## Al4GaAu3Ca2 [P-4m2, no. 115]
r²SCAN results
mean Bader charge (Ca): 1.42 e
mean Bader charge (Au): -2.66 e
mean Bader charge (Ga): -0.94 e
mean Bader charge (Al): 1.52 e

## Li2Si2O5 [Pbcn, no. 60]
r²SCAN results
rms displacement along one axis at 0 K (Li): 0.081 Å
rms displacement along one axis at 0 K (Si): 0.042 Å
rms displacement along one axis at 0 K (O): 0.058 Å

## 4H-SiC [P63mc, no. 186], C 1s XPS peak, reference: graphite, in space group 194
r²SCAN results
binding energy from the valence band top: 281.61 eV
binding energy shift: -2.79 eV
initial state part of the shift: -2.66 eV
screening part of the shift: -0.13 eV

## PuY2LaO8 [Cmmm, no. 65]
r²SCAN results
energy above hull: 105 meV/atom
cohesive energy: 6.44 eV/atom
density: 6.19 g/cm³
formation energy with spin-orbit coupling: -3.316 eV/atom

## rhombohedral MoS2(0001) covered by tetragonal SrCu2O2(100)
r²SCAN+rVV10 results
work of separation: 0.68 J/m²
shortest distance across: 2.20 Å
interface dipole: -0.71 eV

## Tl3Na2CsCl6 [C2/m, no. 12]
r²SCAN+rVV10 results
distance to the next valence band: 0.46 eV

## Tl2CuC2O6 [P21/c, no. 14]
r²SCAN+U results
Neel temperature: 1.6 K
mean field temperature: 17 K
Curie Weiss temperature: -13 K
magnon bandwidth: 5.9 meV
fastest magnon speed: 2.0 km/s

## BeLiKF4 [P63, no. 173]
r²SCAN results
remark: signs depend on the cell's orientation
piezoelectric strain coefficient (d14): 1.5 pC/N
piezoelectric strain coefficient (d15): 3.1 pC/N
piezoelectric strain coefficient (d31): 1.7 pC/N
piezoelectric strain coefficient (d33): -3.5 pC/N